Simulation summary

Q: What does PET-MAD-S 1.6 (machine-learned potential) give for Cu2GeSe3 in P31m, No. 157?
A: The cell volume (Z = 2) is 261.7 Å³.

Q: What does vdW-DF-cx give for TiPt2S2Se4 in P3m1?
A: The cell volume (9 atoms) is 181.4 Å³.

Task: estimate the r2SCAN+U result for BaLa2Ni2O6 in I4/mmm.
Answer: cell volume (Z = 2) 316.8 Å³

Task: estimate the r2SCAN result for ordered Ta0.9375Nb0.0625 in Cmmm, No. 65.
Answer: cell volume 577.6 Å³ and number of atoms in the cell 32

Task: estimate the PET-MAD-S 1.6 (machine-learned potential) result for ZrV5C6 in P4/mmm, No. 123.
Answer: cell volume (Z = 1) 117.7 Å³ and volume per atom 9.806 Å³

Q: What does r2SCAN give for Ti4Fe in I4/m, No. 87?
A: The cell volume (10 atoms) is 155.4 Å³.

Q: What does MACE-MPA-0+D3(BJ) (machine-learned potential) give for ordered Mg0.5Zn0.5Cl2 in C2/m, No. 12?
A: The cell volume is 258.1 Å³, the number of atoms in the cell is 12 and the volume per atom is 21.51 Å³.

Task: estimate the r2SCAN+rVV10 result for LaMoN3 in Pna21.
Answer: cell volume (Z = 4) 259.4 Å³

Q: What does r2SCAN+U give for TlTiVF6 in C2/c, No. 15?
A: The cell volume is 621.7 Å³ and the number of atoms in the cell is 36.

Task: estimate the SevenNet-l3i5 (machine-learned potential) result for RbLi2BrCl2 in Immm, No. 71.
Answer: cell volume 305.3 Å³, number of atoms in the cell 12 and volume per atom 25.44 Å³

Task: estimate the SOGGA result for Hf2Ti2Ge3 in C2/m, No. 12.
Answer: cell volume (14 atoms) 240.6 Å³

Q: What does r2SCAN give for TlZrS2Cl in P21/m?
A: The cell volume is 269.8 Å³ and the number of formula units Z is 2.

Q: What does r2SCAN give for RbAg3Se2 in P-3m1, No. 164?
A: The cell volume (6 atoms) is 188.3 Å³ and the volume per atom is 31.38 Å³.

Q: What does r2SCAN+rVV10 give for SrCa3Sn2O8 in Pm, No. 6?
A: The cell volume (14 atoms) is 186.8 Å³.

Task: estimate the PBE+U result for Pb2HfTiO6 in P4mm, No. 99.
Answer: cell volume (10 atoms) 138.7 Å³

Q: What does PET-OMAD-S (machine-learned potential) give for Cd5ZnSe2Te4 in P3m1, No. 156?
A: The cell volume is 373.4 Å³ and the number of atoms in the cell is 12.